{"formula": "SmIr2Ge2", "sg": "I4/mmm", "xc": "HSE", "remark": "another spin order may be lower", "magnetic moment [μB per formula unit]": 5.95}